DFT results

crystal	space group	functional	BSE-calculated cross-section σ at the first peak of the sulfur K-edge NEXAFS spectrum [Mb]
AgCuAl2S4	I-4	the Bethe-Salpeter equation for an X-ray absorption spectrum (on r2SCAN's bands)	0.28